DFT results

r2SCAN+rVV10 gives cubic FeSi (110) covered by orthorhombic GeSe (001) a work of separation per unit area of 1.22 J/m^2, a smallest cross-interface atomic separation of 2.28 Å and an interface dipole of -1.28 eV.
r2SCAN+rVV10 predicts that CdF$_2$·H$_2$O [No. 36] has a ΔH$_f$ of -1.75 eV atom⁻¹.
r2SCAN+SOC predicts that a sulfur-on-tellurium substitution (site 1 of 2) in BiSc$_5$Te$_4$ [No. 12] (1 in 12) has a density of states within about 0.4 eV of the Fermi energy of 0.577 states/eV per atom.
r2SCAN with hybrid band edges gives the a-In$_{0.6}$Ga$_{0.4}$O$_{1.5}$/GaN interface (remark: a learned potential made the glass; this method failed a lab check: barrier for electrons) a ΔE$_c$ (insulator relative to the semiconductor) of -1.143 eV.
r2SCAN+rVV10 predicts that RbAgPu2Cl8 [P2/m] has an effective electron mass in the b direction of 32 m_e and an electron effective mass along [100] of 36 m_e.
DFT (PBEsol) predicts that the (110) surface of IrGe [Pnma] (4.5 Å film) has a work function φ of 4.82 eV.
r2SCAN meta-GGA predicts that InBePO$_4$ [No. 33] has an electron effective mass for density of states calculations of 1.4 m_e, an effective density of states in the conduction band at 300 K of 4.3e+19 cm^-3, a CB1–CB2 separation of 0.06 eV, a m$_h$* of 1.3 m_e, a valence-band density-of-states effective mass of 1.3 m_e and a valence band effective density of states N$_v$ at 300 K of 3.8e+19 cm^-3.
r2SCAN+U+rVV10 predicts that Cr(NH$_3$)$_2$HP$_2$O$_7$·3H$_2$O [No. 2] has a bulk/shear modulus ratio of 1.82, a longitudinal sound velocity of 4.51 km/s, a transverse acoustic velocity of 2.54 km/s, a mean sound speed of 2.83 km/s, a Debye temperature of 409 K and an amorphous limit of the lattice thermal conductivity of 1.3 W/(m·K).